Calculated properties

## cubic Li2CdSb in Fm-3m, cubic
r2SCAN results
unit cell volume: 309.8 Å³
number of atoms in the cell: 16

## Pt2Au in Fd-3m
SCAN+rVV10 results
unit cell volume (24 atoms): 393.4 Å³